When Ta4Nb3Fe [P4/mmm] is calculated with r2SCAN with spin–orbit coupling, the orbital contribution to the Fe magnetic moment with spins oriented along the c axis is 0.063 μ_B and the Fe orbital moment for magnetization along the a axis is 0.062 μ_B.